Simulation summary

Formula; Symmetry; Functional; Remark; Result
K₂CdSiS₄; C2, monoclinic; DFT-r2SCAN; -; "unit cell volume 420.7 Å³; number of formula units Z 2"
HfZr₂Pd₄Ge₂Si₂; Immm, orthorhombic; DFT-PBEsol; -; "unit cell volume 355.3 Å³; number of atoms in the cell 22"
cubic antiperovskite Ca₃NSb; -; vdW-DF-cx; -; "unit cell volume 112.0 Å³; number of formula units Z 1"
Cr(HSeO₃)(SeO₃)·2H₂O; Pc, monoclinic; r2SCAN+U+rVV10; -; "unit cell volume 338.9 Å³; number of formula units Z 2"
Mg2Zn5Ge4TeO18; P3; DFT-r2SCAN; -; unit cell volume (30 atoms) 302.7 Å³
gallium monoarsenide (GaAs); -; DFT-r2SCAN; -; "unit cell volume 181.9 Å³; number of formula units Z 4; volume per atom 22.74 Å³"
PdCoFe₄; P4/mmm, tetragonal; SevenNet-l3i5 (machine-learned potential); doubtful: it relaxed to a cell whose proportions differ from the given one's by over 8%; unit cell volume (Z = 1) 72.95 Å³
CaNi₂P₂; I4/mmm, tetragonal; HSEsol; -; "unit cell volume 136.1 Å³; number of atoms in the cell 10"
dibarium trisilicate (Ba₂Si₃O₈); P2₁, monoclinic; DFT-r2SCAN; -; "unit cell volume (52 atoms) 817.4 Å³; volume per atom 15.72 Å³"
Ta₄HfNbC₆; Cmmm, orthorhombic; PET-OMat-S (machine-learned potential); -; "unit cell volume 274.7 Å³; number of atoms in the cell 24"
Mg₃GaN₃; P6₃/mmc, hexagonal; DFT-r2SCAN; -; "unit cell volume 193.0 Å³; number of formula units Z 2"
KSrHfBiO6; F-43m; MACE-MPA-0 (machine-learned potential); -; "unit cell volume (Z = 4) 583.9 Å³; volume per atom 14.60 Å³"
LiHo2Al; Fm-3m; DFT-r2SCAN; -; "unit cell volume 378.9 Å³; number of atoms in the cell 16; volume per atom 23.68 Å³"
yttrium orthotantalate (YTaO₄); P4̄m2, tetragonal; DFT-PBEsol; -; "unit cell volume (6 atoms) 67.22 Å³; volume per atom 11.20 Å³"
bismuth copper selenium oxide (BiCuOSe); P4/nmm, tetragonal; optB88-vdW; -; "unit cell volume 142.0 Å³; number of atoms in the cell 8"
Zr₆WPt; I4/mmm, tetragonal; AM05; -; unit cell volume (16 atoms) 319.3 Å³